Li3Ni2SbO6 (No. 12) by PBEsol+DMFT at 600 K, paramagnetic → maximum DMFT instantaneous local moment √⟨m_z²⟩ 1.92 Bohr magnetons, largest long-lived local moment along one axis in paramagnetic DMFT 1.9 Bohr magnetons, DMFT band gap in the paramagnetic phase 4.3 eV
quadruple perovskite NaMn7O12 (No. 204) by PBEsol+DMFT at 600 K, paramagnetic → maximum DMFT instantaneous local moment √⟨m_z²⟩ 4.03 Bohr magnetons, largest long-lived local moment along one axis in paramagnetic DMFT 3.9 Bohr magnetons, PM-state E_gap (DMFT) 0.0 eV